First-principles data

At the r²SCAN level, SrSi6N8 [Imm2, No. 44] shows an E_hull of 0.0 meV/atom, a cohesive energy of 5.84 eV per atom and a density ρ of 3.47 g/cc.
At the r²SCAN level, BaLa2RuO7 [P21/c, No. 14] shows an E_hull of 0.0 meV/atom, a cohesive energy of 5.99 eV per atom and a density ρ of 6.60 g/cc.
According to r²SCAN+rVV10, Ba2AsAt [R-3m, No. 166] has an E_hull of 0.0 meV/atom, a density ρ of 5.47 g/cc and a formation enthalpy with spin-orbit coupling of -1.602 eV per atom.
At the r²SCAN+rVV10 level, HgPu2Br6 [C2/m, No. 12] shows an E_hull of 123 meV/atom, a cohesive energy of 3.49 eV per atom, a density ρ of 5.55 g/cc and a formation enthalpy with spin-orbit coupling of -1.563 eV per atom.
According to r²SCAN+rVV10, Tl4InI5 [I4/m, No. 87] has an E_hull of 29 meV/atom, a cohesive energy of 2.59 eV per atom, a density ρ of 6.22 g/cc and a formation enthalpy with spin-orbit coupling of -0.585 eV per atom.
At the r²SCAN+U+rVV10 level, Rb2MnBr4 [P21/m, No. 11] shows an E_hull of 22 meV/atom and a density ρ of 3.67 g/cc.
At the r²SCAN level, TbAgCr2O8 [I-4m2, No. 119] (remark: 4f levels left out) shows an E_hull of 0.0 meV/atom and a density ρ of 5.14 g/cc.
At the r²SCAN level, elpasolite Cs2NaScF6 shows an E_hull of 0.0 meV/atom, a cohesive energy of 4.76 eV per atom and a density ρ of 4.33 g/cc.
According to r²SCAN+U, Fr2MnF4 [I4/mmm, No. 139] has an E_hull of 0.0 meV/atom, a density ρ of 6.59 g/cc and a formation enthalpy with spin-orbit coupling of -2.947 eV per atom.
At the r²SCAN level, CeAgVO5 [C2/c, No. 15] shows an E_hull of 61 meV/atom, a cohesive energy of 5.71 eV per atom and a density ρ of 4.73 g/cc.
According to r²SCAN+rVV10, C24H36CoN2O8 [P1] has an E_hull of 138 meV/atom, a cohesive energy of 4.65 eV per atom and a density ρ of 1.46 g/cc.
At the r²SCAN+rVV10 level, ErHBrCl [P-3m1, No. 164] (remark: 4f levels left out) shows an E_hull of 2 meV/atom and a density ρ of 5.87 g/cc.
According to r²SCAN, BiAlIrO6 [P-31c] has an E_hull of 24 meV/atom, a cohesive energy of 4.94 eV per atom, a density ρ of 7.99 g/cc and a formation enthalpy with spin-orbit coupling of -1.550 eV per atom.
According to r²SCAN, RbBeVSe3 [Cmcm, No. 63] has an E_hull of 18 meV/atom, a cohesive energy of 3.90 eV per atom and a density ρ of 4.46 g/cc.
At the r²SCAN+rVV10 level, Ba4PSe2Cl [P2/m, No. 10] shows an E_hull of 25 meV/atom, a cohesive energy of 4.57 eV per atom and a density ρ of 4.55 g/cc.
According to r²SCAN+rVV10, C9H6Cl3NO [P21/c, No. 14] has an E_hull of 269 meV/atom, a cohesive energy of 4.92 eV per atom and a density ρ of 1.72 g/cc.
According to r²SCAN+U, TlFeIrO6 [P312] has an E_hull of 64 meV/atom, a density ρ of 8.40 g/cc and a formation enthalpy with spin-orbit coupling of -1.029 eV per atom.
At the r²SCAN+rVV10 level, C16H18CuO10 [P-1] shows an E_hull of 171 meV/atom, a cohesive energy of 4.92 eV per atom and a density ρ of 1.77 g/cc.
According to r²SCAN+rVV10, YGaI4 [C2/m] has an E_hull of 54 meV/atom, a cohesive energy of 3.35 eV per atom, a density ρ of 4.62 g/cc and a formation enthalpy with spin-orbit coupling of -1.136 eV per atom.
At the r²SCAN+U level, U2O2Cl4F [Cmmm, No. 65] shows an E_hull of 35 meV/atom and a density ρ of 5.10 g/cc.
At the r²SCAN+rVV10 level, Na2TlGa3I6 [C2/m, No. 12] shows an E_hull of 99 meV/atom, a cohesive energy of 2.60 eV per atom, a density ρ of 4.76 g/cc and a formation enthalpy with spin-orbit coupling of -0.704 eV per atom.
According to r²SCAN, K2NdIO6 [Fm-3m] (remark: 4f levels left out) has an E_hull of 0.0 meV/atom, a density ρ of 4.97 g/cc and a formation enthalpy with spin-orbit coupling of -1.825 eV per atom.
At the r²SCAN level, BaTiOF4 [Pbcm] shows an E_hull of 0.0 meV/atom, a cohesive energy of 5.78 eV per atom and a density ρ of 4.70 g/cc.
At the r²SCAN+rVV10 level, CsYSiS4 [P21, No. 4] shows an E_hull of 0.0 meV/atom, a cohesive energy of 4.87 eV per atom and a density ρ of 3.39 g/cc. As measured, CsYSiS4 (orthorhombic) has a density of 3.389 g/cm³ (calculated from X-ray cell).
According to r²SCAN, Cd2Si(P2O7)2 [C2/c, No. 15] has an E_hull of 4 meV/atom, a cohesive energy of 5.17 eV per atom and a density ρ of 3.65 g/cc.
According to r²SCAN+rVV10, Na8OI3Br3 [R-3m, No. 166] has an E_hull of 54 meV/atom, a cohesive energy of 2.93 eV per atom, a density ρ of 3.11 g/cc and a formation enthalpy with spin-orbit coupling of -1.539 eV per atom.
According to r²SCAN, ordered Hg0.25Zn0.75S [P-43m, No. 215] has an E_hull of 25 meV/atom, a cohesive energy of 2.86 eV per atom, a density ρ of 5.18 g/cc and a formation enthalpy with spin-orbit coupling of -0.776 eV per atom.
According to r²SCAN, Sr5Ti2N6 [C2/c, No. 15] has an E_hull of 35 meV/atom, a cohesive energy of 4.89 eV per atom and a density ρ of 4.27 g/cc.
At the r²SCAN+U+rVV10 level, Rb3AgMn2Br8 [P-3m1, No. 164] shows an E_hull of 64 meV/atom and a density ρ of 3.84 g/cc.
According to r²SCAN, Li8CeSe6 [R-3, No. 148] has an E_hull of 20 meV/atom, a cohesive energy of 3.63 eV per atom and a density ρ of 3.69 g/cc.
At the r²SCAN+rVV10 level, Rb2HgZn2Se4 [C2/m, No. 12] shows an E_hull of 39 meV/atom, a cohesive energy of 2.76 eV per atom, a density ρ of 5.54 g/cc and a formation enthalpy with spin-orbit coupling of -0.914 eV per atom.
At the r²SCAN+U+rVV10 level, (NH4)2MnCl6 [I4/m, No. 87] shows an E_hull of 0.0 meV/atom and a density ρ of 2.23 g/cc.